Simulation summary

Crystal; Space group; Method; Result
PdPtAl; P63/mmc; DFT-r2SCAN; "energy above hull 91 meV/atom; cohesive energy 5.27 eV/atom; states at Fermi level 0.22 per eV per atom; unenhanced Sommerfeld coefficient 1.53 mJ/(mol K²); density 12.53 g/cm³; formation energy with spin-orbit coupling -0.788 eV/atom"
La2Ir4ZnGe3; P-4m2; DFT-r2SCAN; "energy above hull 0.0 meV/atom; cohesive energy 5.77 eV/atom; states at Fermi level 0.61 per eV per atom; unenhanced Sommerfeld coefficient 14.3 mJ/(mol K²); density 11.86 g/cm³; formation energy with spin-orbit coupling -0.806 eV/atom"
Y4Ru3Cu; P4/mmm; DFT-r2SCAN; "energy above hull 0.0 meV/atom; cohesive energy 5.24 eV/atom; states at Fermi level 0.42 per eV per atom; unenhanced Sommerfeld coefficient 7.92 mJ/(mol K²); density 7.58 g/cm³"
ScTi2Sb; Cmcm; DFT-r2SCAN; "energy above hull 0.0 meV/atom; cohesive energy 4.62 eV/atom; states at Fermi level 0.86 per eV per atom; unenhanced Sommerfeld coefficient 8.08 mJ/(mol K²); density 5.39 g/cm³; formation energy with spin-orbit coupling -0.636 eV/atom"
TiSiSe; P4/nmm; DFT-r2SCAN; "energy above hull 0.0 meV/atom; cohesive energy 4.90 eV/atom; states at Fermi level 0.23 per eV per atom; unenhanced Sommerfeld coefficient 1.59 mJ/(mol K²); density 4.90 g/cm³"
Tb4RhIn; F-43m; DFT-r2SCAN; "energy above hull 0.0 meV/atom; states at Fermi level 0.56 per eV per atom; unenhanced Sommerfeld coefficient 7.92 mJ/(mol K²); density 8.92 g/cm³"
VMn2Zn; P4/mmm; DFT-r2SCAN; "energy above hull 0.0 meV/atom; cohesive energy 3.40 eV/atom; states at Fermi level 0.22 per eV per atom; unenhanced Sommerfeld coefficient 2.12 mJ/(mol K²); density 6.68 g/cm³"
Co4Ga3Sn; R-3m; DFT-r2SCAN; "energy above hull 96 meV/atom; cohesive energy 3.88 eV/atom; states at Fermi level 0.28 per eV per atom; unenhanced Sommerfeld coefficient 5.28 mJ/(mol K²); density 9.29 g/cm³; formation energy with spin-orbit coupling -0.046 eV/atom"
MgZnGa2; Pnma; DFT-r2SCAN; "energy above hull 35 meV/atom; cohesive energy 2.30 eV/atom; states at Fermi level 0.26 per eV per atom; unenhanced Sommerfeld coefficient 2.44 mJ/(mol K²); density 5.51 g/cm³"
W2FeIr9; P4/mmm; DFT-r2SCAN; "energy above hull 0.0 meV/atom; cohesive energy 7.35 eV/atom; states at Fermi level 0.34 per eV per atom; unenhanced Sommerfeld coefficient 9.7 mJ/(mol K²); density 20.82 g/cm³; formation energy with spin-orbit coupling -0.286 eV/atom"
KRh2SbAs; I4mm; DFT-r2SCAN; "energy above hull 0.0 meV/atom; cohesive energy 4.07 eV/atom; states at Fermi level 0.30 per eV per atom; unenhanced Sommerfeld coefficient 3.55 mJ/(mol K²); density 6.27 g/cm³; formation energy with spin-orbit coupling -0.636 eV/atom"
Ca2AgGa; Fm-3m; DFT-r2SCAN; "energy above hull 46 meV/atom; cohesive energy 2.84 eV/atom; states at Fermi level 0.60 per eV per atom; unenhanced Sommerfeld coefficient 5.64 mJ/(mol K²); density 4.34 g/cm³"